Simulation summary

Crystal & Symmetry & Case & Theory & Mean width of the phonons, as a share of their frequency, in HSE06 at 300 K [%] & Share of the lattice thermal conductivity that is tunnelling between modes at 300 K by the Boltzmann equation in HSE06 [%] \\
\hline
Li4MnGeO6 & C2 & temperature: 300 & Boltzmann equation in the hybrid HSE06 & 3.3 & 9.67 \\